1T-SiTe2 | rVV10 | cell volume (3 atoms) 86.14 Å³
AlC6 (No. 191) | PBE | cell volume 101.4 Å³ | number of atoms in the cell 7
WTaP2I2 (No. 187) | rev-vdW-DF2 | volume of the unit cell (Z = 1) 127.7 Å³ | volume per atom 21.29 Å³
CoRu2O4 (Fd-3m) | PET-OMat-S (machine-learned potential) | volume of the conventional unit cell 629.7 Å³ | number of atoms in the cell 56
Sr2Ca(PO4)2 (No. 166) | r2SCAN | unit-cell volume (hexagonal axes) 483.6 Å³ | number of atoms in the cell 39 | volume per atom 12.40 Å³
Cd2SnSiBi4 (No. 121) | HSE06 | volume of the conventional unit cell 572.5 Å³ | number of formula units Z 2
CdHgSn2S4 (No. 156) | PET-OMat-S (machine-learned potential) (remark: doubtful: it relaxed to a cell whose proportions differ from the given one's by over 8%) | volume of the unit cell 228.4 Å³ | number of formula units Z 1 | volume per atom 28.55 Å³
NiCu4 (No. 12) | PBE | conventional cell volume 116.3 Å³ | number of atoms in the cell 10